## PtNi2 (I41/amd)
DFT-PBEsol results
total magnetic moment: 1.65 μB per formula unit

## trigonal LiNb2S4 (#164)
DFT-r2SCAN results
total magnetic moment: 0.00 μB per formula unit

## LiPd2Sn6 (P4/mbm)
DFT-r2SCAN results
total magnetic moment: 0.00 μB per formula unit

## monoclinic TiMo2SnS8 (#10)
rVV10 results
remark: another spin order may be lower
total magnetic moment: 1.34 μB per formula unit

## RuCoAl (Cmcm)
r²SCAN+rVV10 results
remark: another spin order may be lower
total magnetic moment: 2.69 μB per formula unit

## orthorhombic VZn3 (#69)
DFT-HSE06 results
remark: another spin order may be lower
total magnetic moment: 2.57 μB per formula unit

## Fe3Ni2Cu (C2)
v2-sregTM results
remark: another spin order may be lower
total magnetic moment: 9.19 μB per formula unit

## cubic La21Co8Sn7C12 (#225)
DFT-r2SCAN results
total magnetic moment: 4.06 μB per formula unit

## monoclinic NaMoAs (#11)
r²SCAN+rVV10 results
total magnetic moment: 0.00 μB per formula unit

## tetragonal FeCoPd6 (#123)
DFT-r2SCAN results
total magnetic moment: 7.57 μB per formula unit

## trigonal Zr3Ni2CuSn3 (#156)
DFT-r2SCAN results
total magnetic moment: 0.00 μB per formula unit

## monoclinic Fe2AlSbS5 (#4)
r²SCAN+rVV10 results
total magnetic moment: 0.00 μB per formula unit

## MnFe2Ni (P4/mmm)
AM05 results
remark: doubtful
total magnetic moment: 2.84 μB per formula unit

## monoclinic MgMnScO4 (#10)
r²SCAN+U results
total magnetic moment: 0.00 μB per formula unit

## tetragonal Cr3PtN (#115)
DFT-HSE06 results
total magnetic moment: 0.00 μB per formula unit

## monoclinic RbGaO2 (#15)
DFT-r2SCAN results
total magnetic moment: 0.00 μB per formula unit